Simulation summary

r2SCAN+rVV10 gives Sr4Ga8Ge15 (space group R3) a cell volume (hexagonal axes, 162 atoms) of 3653 Å³.
PET-OMAD-S (machine-learned potential) gives PbSn2ZnTe4 (space group P4mm) a cell volume (8 atoms) of 237.8 Å³ and a volume per atom of 29.72 Å³.
r2SCAN predicts that Ti3InAl2 (space group No. 123) has a cell volume of 102.0 Å³, a number of atoms in the cell of 6 and a volume per atom of 17.00 Å³.
revTPSS gives hexagonal close-packed Ti a cell volume (2 atoms) of 33.52 Å³.
rVV10 gives Hf2SeTe3 (space group Pm) a cell volume of 181.0 Å³ and a number of formula units Z of 1.
HSE06 gives NaMgCdAlTe4 (space group I-4) a cell volume (Z = 2) of 552.0 Å³ and a volume per atom of 34.50 Å³.
SOGGA11 predicts that VW (space group No. 227) has a cell volume (16 atoms) of 242.0 Å³ and a volume per atom of 15.13 Å³.
r2SCAN+D3(BJ) gives CuAl2Se4 (space group No. 166) a cell volume (hexagonal axes) of 472.3 Å³ and a number of formula units Z of 3.
HSE06 gives Ba2InO4 (space group No. 139) a cell volume of 235.1 Å³ and a number of formula units Z of 2.
r2SCAN predicts that W2Ta3Ni (space group P4/mmm) has a cell volume (Z = 1) of 96.02 Å³.
r2SCAN gives LiPbClF2 (space group Cmcm) a cell volume (20 atoms) of 353.2 Å³ and a volume per atom of 17.66 Å³.
PBEsol predicts that In3Ga2P5 (space group No. 160) has a cell volume (hexagonal axes) of 697.4 Å³, a number of formula units Z of 3 and a volume per atom of 23.25 Å³.